Calculated properties

| Formula | Space group | Method | Result |
|---|---|---|---|
| AlSeCl7 | P1 | r2SCAN+rVV10 | C45 0.0 GPa; C46 -0.3 GPa; C56 0.0 GPa |
| Ag3IrBr8 | R-3m | r2SCAN+rVV10 | DOS at E_F with SOC 0.86 per eV per atom |